First-principles data

chalcopyrite LiGaTe2 (I-42d), electrons
functional: r²SCAN + spin-orbit coupling
highest power factor over relaxation time (300 K): 15 ×10¹⁰ W/(m K² s)
highest power factor over relaxation time (600 K): 41 ×10¹⁰ W/(m K² s)
highest power factor over relaxation time (900 K): 58 ×10¹⁰ W/(m K² s)

CsGeBiBr6(11-20) surface (P312), thickness t = 10.9 Å
functional: hybrid DFT (HSE06)
calculated band gap: 3.5 eV

ordered LuCl1.5I1.5 (P-6), at the lattice parameters of La2Cl3I3
functional: DFT (r2SCAN)
remark: without LO-TO splitting
top optical phonon: 223 cm⁻¹

maricite-type VMgAgO4, Va_V
functional: hybrid DFT (HSE06)
remark: further charges may be stable
transition level above valence band (-4/-5): 2.90 eV
transition level below conduction band (-4/-5): 0.91 eV